Computed values

1. Mn2VS4 (Cmmm): r2SCAN+rVV10 states at Fermi level 0.189 per eV per atom
2. MoP2 (molybdenum diphosphide) (Pm): r²SCAN states at Fermi level 0.211 per eV per atom